Formula; Symmetry; Theory; Result
KHIBr; Pm; r2SCAN+rVV10; "K 3p orbital occupancy per atom 6.0; DOS-weighted average of E − E_VBM over occupied K 3p states -12.56 eV; H 1s orbital occupancy per atom 0.6; DOS-weighted average of E − E_VBM over occupied H 1s states -5.11 eV; I 5p orbital occupancy per atom 5.6; DOS-weighted average of E − E_VBM over occupied I 5p states -0.60 eV"
Ni8BAs2; C2/m; r2SCAN meta-GGA; "As 4p orbital occupancy per atom 3.8; occupied As 4p band centre relative to EF -5.75 eV"
Mn2Sb3Te; Pm; r2SCAN meta-GGA; "Te 5s orbital occupancy per atom 1.8; occupied Te 5s band centre relative to EF -11.79 eV; Te 5p orbital occupancy per atom 4.5; occupied Te 5p band centre relative to EF -3.38 eV"
Pd3Sb2S2; I2_13; r2SCAN meta-GGA; "S 3p orbital occupancy per atom 4.5; occupied S 3p band centre relative to EF -3.91 eV"
La2Pd5Cu2In; P4/mbm; r2SCAN meta-GGA; "La 5d orbital occupancy per atom 2.1; occupied La 5d band centre relative to EF -3.23 eV; La 4f orbital occupancy per atom 0.2; occupied La 4f band centre relative to EF -2.57 eV; Pd 4d orbital occupancy per atom 9.3; occupied Pd 4d band centre relative to EF -3.20 eV"
Ba8PdAu2N; Cmmm; r2SCAN meta-GGA; "Ba 5p orbital occupancy per atom 6.0; occupied Ba 5p band centre relative to EF -14.40 eV; Pd 4d orbital occupancy per atom 9.7; occupied Pd 4d band centre relative to EF -3.01 eV; Au 5d orbital occupancy per atom 9.8; occupied Au 5d band centre relative to EF -4.82 eV"
C12H15N3O4; P1; r2SCAN+rVV10; "C 2p orbital occupancy per atom 2.6; DOS-weighted average of E − E_VBM over occupied C 2p states -5.40 eV; H 1s orbital occupancy per atom 0.6; DOS-weighted average of E − E_VBM over occupied H 1s states -5.86 eV; O 2p orbital occupancy per atom 4.6; DOS-weighted average of E − E_VBM over occupied O 2p states -3.80 eV"
Pd2ZnAl6; C2/m; r2SCAN meta-GGA; "Pd 4d orbital occupancy per atom 9.3; occupied Pd 4d band centre relative to EF -4.29 eV; Zn 3d orbital occupancy per atom 9.9; occupied Zn 3d band centre relative to EF -8.06 eV; Al 3p orbital occupancy per atom 2.3; occupied Al 3p band centre relative to EF -4.56 eV"
NaLiCoBr4; I-4; r2SCAN+U+rVV10; "Co 3d orbital occupancy per atom 7.3; DOS-weighted average of E − E_VBM over occupied Co 3d states -3.16 eV; Br 4p orbital occupancy per atom 5.6; DOS-weighted average of E − E_VBM over occupied Br 4p states -1.47 eV"
Sc3Hf3NbN8; R-3m; r2SCAN meta-GGA; "Sc 3d orbital occupancy per atom 1.5; occupied Sc 3d band centre relative to EF -3.99 eV; Hf 5d orbital occupancy per atom 2.1; occupied Hf 5d band centre relative to EF -4.70 eV; Nb 4d orbital occupancy per atom 2.9; occupied Nb 4d band centre relative to EF -5.24 eV"
C15H11N3O3; P-1; r2SCAN+rVV10; "C 2p orbital occupancy per atom 2.8; DOS-weighted average of E − E_VBM over occupied C 2p states -4.76 eV; H 1s orbital occupancy per atom 0.7; DOS-weighted average of E − E_VBM over occupied H 1s states -5.44 eV; O 2p orbital occupancy per atom 4.5; DOS-weighted average of E − E_VBM over occupied O 2p states -3.43 eV"
Y8As4S3; C2/m; r2SCAN meta-GGA; "Y 4d orbital occupancy per atom 2.0; As 4s orbital occupancy per atom 1.5; occupied As 4s band centre relative to EF -11.32 eV; As 4p orbital occupancy per atom 3.9; occupied As 4p band centre relative to EF -3.22 eV; S 3p orbital occupancy per atom 4.7"